DFT results

According to r2SCAN+rVV10 with HSE06 band edges, R-3m RbSmSe2(0001) on P63/mmc BN(0001) (remark: 4f levels left out) has a hole barrier from the film into the substrate of 4.38 eV and an electron barrier from the substrate into the film of 1.38 eV.
According to r2SCAN+rVV10 with HSE06 band edges, hexagonal InGaO3(0001) grown on cubic Cu2O(111) has a hole barrier from the film into the substrate of -2.36 eV and an electron barrier from the substrate into the film of -1.02 eV.
According to r2SCAN+rVV10 with HSE06 band edges, I41/a CaWO4(001) on Fm-3m KF(100) has a hole barrier from the film into the substrate of 1.13 eV and an electron barrier from the substrate into the film of -1.69 eV.
At the r2SCAN+rVV10 with HSE06 band edges level, cubic GeTe(100) grown on hexagonal GaS(0001) shows a hole barrier from the film into the substrate of 1.71 eV and an electron barrier from the substrate into the film of -0.29 eV.
According to r2SCAN+rVV10 with dielectric-dependent hybrid r2SCAN band edges, I-42d ZnGeAs2(100) on P-4m2 Ga2AsP(001) [zincblende (100)], fit 3 (remark: not checked against measurements) has a hole barrier from the film into the substrate of 0.35 eV and an electron barrier from the substrate into the film of -0.52 eV.
According to r2SCAN+rVV10 with HSE06 band edges, P-4m2 HgCdTe2(001) [zincblende (100)] on P4/nmm ThOSe(001) has a hole barrier from the film into the substrate of 1.28 eV and an electron barrier from the substrate into the film of 0.40 eV.
According to r2SCAN+rVV10 with HSE06 band edges, F-43m ZnSe(110) on Pca21 HfO2(110) has a hole barrier from the film into the substrate of 2.27 eV and an electron barrier from the substrate into the film of -1.43 eV.
At the r2SCAN+rVV10 with HSE06 band edges level, cubic InSb(110) grown on monoclinic Y2Si2O7(010) shows a hole barrier from the film into the substrate of 3.34 eV and an electron barrier from the substrate into the film of -3.19 eV.
At the r2SCAN+rVV10 level, P-4m2 Ga2AsP(112) [zincblende (110)] on I-42d CuInSe2(110), fit 2 (remark: not checked against measurements) shows a hole barrier from the film into the substrate of -0.35 eV and an electron barrier from the substrate into the film of 1.03 eV.
According to HSE06, cubic ZnSe(110) grown on tetragonal AlInP2(100) [zincblende (110)], lattice match 3 (remark: this method missed its lab check) has a hole barrier from the film into the substrate of -0.51 eV and an electron barrier from the substrate into the film of -0.34 eV.
At the r2SCAN+rVV10 with HSE06 band edges level, orthorhombic MgTe2O5(001) grown on tetragonal CuGaS2(110) shows a hole barrier from the film into the substrate of -0.588 eV and an electron barrier from the substrate into the film of 0.499 eV.
According to r2SCAN+rVV10 with HSE06 band edges, tetragonal PdS(001) grown on tetragonal BaTiO3(100) has a hole barrier from the film into the substrate of 0.324 eV and an electron barrier from the substrate into the film of -2.08 eV.
At the r2SCAN+rVV10 with HSE06 band edges level, tetragonal AlInP2(100) [zincblende (110)] grown on orthorhombic CsCuO(110) shows a hole barrier from the film into the substrate of -0.85 eV and an electron barrier from the substrate into the film of -0.85 eV.
At the r2SCAN+rVV10 with HSE06 band edges level, cubic Li2S(110) grown on monoclinic Ga2O3(100) shows a hole barrier from the film into the substrate of 1.40 eV and an electron barrier from the substrate into the film of 1.56 eV.
According to r2SCAN+rVV10 with HSE06 band edges, Fm-3m SrO(100) on Fm-3m SrSe(100) has a hole barrier from the film into the substrate of -0.270 eV and an electron barrier from the substrate into the film of 1.57 eV.
According to r2SCAN+rVV10 with HSE06 band edges, C2/c SrGeO3(10-1) on I-42d SiO2(110) has a hole barrier from the film into the substrate of 1.46 eV and an electron barrier from the substrate into the film of -1.10 eV.